{"formula": "InMgRu", "sg": "Amm2, orthorhombic", "case": "-3.6% (001) biaxial strain, out-of-plane dimension fixed", "xc": "PET-MAD-S 1.6 (machine-learned potential)", "strain energy [meV per atom]": 39.96, "mean in-plane normal stress in the tension-positive convention [GPa]": -11.46}
{"formula": "Pb2Sn2Se2TeS", "sg": "Cm", "case": "-0.8% uniaxial strain along [010]", "xc": "PET-OMAD-S (machine-learned potential)", "strain energy [meV per atom]": 0.217, "stress along the uniaxial loading direction (positive for tension) [GPa]": -0.323}
{"formula": "ordered Mg₀.₅Cd₀.₅Sn₂O₃", "sg": "Pm, monoclinic", "case": "+2% (001) biaxial strain, out-of-plane dimension fixed", "xc": "r2SCAN+D3(BJ)", "strain energy [meV per atom]": 3.481, "mean in-plane normal stress in the tension-positive convention [GPa]": 1.786}
{"formula": "Rh", "case": "(110)-plane biaxial strain: +2%", "xc": "MEAM (force field)", "strain energy [meV per atom]": 18.43, "mean in-plane normal stress in the tension-positive convention [GPa]": 10.43}
{"formula": "zeta′-Au₅Sn", "case": "(0001)-plane biaxial strain: +1.5%", "xc": "PET-OMat-S (machine-learned potential)", "strain energy [meV per atom]": 1.915, "mean in-plane normal stress in the tension-positive convention [GPa]": 1.029}
{"formula": "zinc-blende Si₀.₅Ge₀.₅", "sg": "F4̄3m, cubic", "case": "(110)-plane biaxial strain: -1%", "xc": "Tersoff (force field)", "strain energy [meV per atom]": 2.593, "mean in-plane normal stress in the tension-positive convention [GPa]": -1.982}
{"formula": "TiGeO4", "sg": "I-4m2", "case": "-3.6% biaxial strain in the (110) plane, other dimensions held", "xc": "rigid-ion Morse (force field)", "strain energy [meV per atom]": 45.30, "mean in-plane normal stress in the tension-positive convention [GPa]": -20.21}
{"formula": "CuAu-type CuInSe₂", "case": "(001)-plane biaxial strain: +1.5%", "xc": "DFT-PBEsol", "strain energy [meV per atom]": 1.932, "mean in-plane normal stress in the tension-positive convention [GPa]": 0.904}
{"formula": "ordered PbMg₃Se₂Te₁.₅S₀.₅", "sg": "Fmm2, orthorhombic", "case": "(001)-plane biaxial strain: -3%", "xc": "DFT-PBEsol", "strain energy [meV per atom]": 5.271, "mean in-plane normal stress in the tension-positive convention [GPa]": -0.942}
{"formula": "HfTiRh6", "sg": "P4/mmm", "case": "-2.4% biaxial strain in the (001) plane", "xc": "PET-MAD-S 1.6 (machine-learned potential)", "strain energy [meV per atom]": 18.44, "mean in-plane normal stress in the tension-positive convention [GPa]": -8.873}
{"formula": "Rb2PdAsP", "sg": "P21/m", "case": "+2.4% biaxial strain in the (001) plane, other dimensions held", "xc": "DFT-PBEsol", "strain energy [meV per atom]": 4.658, "mean in-plane normal stress in the tension-positive convention [GPa]": 1.006}
{"formula": "C₆HfSi₅", "sg": "R3, rhombohedral", "case": "(0001)-plane biaxial strain: +3%", "xc": "DFT-r2SCAN", "strain energy [meV per atom]": 30.58, "mean in-plane normal stress in the tension-positive convention [GPa]": 14.02}